DFT (r2SCAN) gives hexagonal AlGaO6Sc2 (space group No. 187) a unit-cell volume of 107.4 Å³ and a number of formula units Z of 1. DFT (PBEsol) predicts that tetragonal CNbSi (space group No. 129) has a unit-cell volume of 71.09 Å³ and a number of atoms in the cell of 6.